At the r2SCAN level, Au2InY2 (No. 127) shows a B0 of 89 GPa.
According to PET-OMat-S (machine-learned potential), KRbSe5 (No. 8) has a B0 of 13 GPa.
According to r2SCAN, Ba4O6Th (No. 167) has a B0 of 67 GPa.
According to r2SCAN, Y2OSe2 (Ibam) has a B0 of 86 GPa.